DFT results

Ag2HgSI2 (space group Cmc21) was studied in r2SCAN meta-GGA, where its net magnetic moment per f.u. equals 0.00 μB.
As2 Ge2 Pb1 (space group R-3m) was studied in optB86b-vdW, where its magnetic moment equals 0.00 μB/formula unit.
Mg1 O3 Pb1 (space group R-3) was studied in r2SCANh, where its total magnetic moment equals 0.00 μB/formula unit.
Mn2 S1 Se1 (space group Pmc21) was studied in r2SCAN+rVV10, where its magnetic moment per formula unit equals 0.00 μB.
Within r2SCAN meta-GGA, Co1 Ge2 Pb3 Sc3 (space group P-62m) (remark: another spin order may be lower) is found to have a total spin moment of 1.29 μB/formula unit.
Mg9Ni4Al2O16 (space group P4/mmm) was studied in DFT (PBEsol), where its total magnetic moment per formula unit equals 0.00 μB.
Within HSE06 hybrid DFT, FeGeO3 (space group Pmma) (remark: other calculations of this phase find no net moment) is found to have a total spin moment of 4.0 μB/formula unit.
Within r2SCAN meta-GGA, Co5 Ta1 (space group P-62m) (remark: another spin order may be lower) is found to have a magnetic moment of 6.10 μB per formula unit.